Within PBEsol, ZrCd (space group P4/nmm) is found to have a superconducting coherence length in the clean limit of 272 nm, an electron–phonon coupling constant times mean square phonon energy of 137 meV², a Fermi-surface variation of the superconducting energy gap Δ of 92 %, a clean-limit London penetration depth of 52 nm and a logarithmic average phonon frequency ω_log of 12.8 meV. Within PBEsol, LiIr3 (space group Imm2) is found to have a superconducting coherence length in the clean limit of 802 nm, an electron–phonon coupling constant times mean square phonon energy of 141 meV², a clean-limit London penetration depth of 39 nm, a logarithmic average phonon frequency ω_log of 16.0 meV and a clean-limit depairing current density of 8 MA/cm².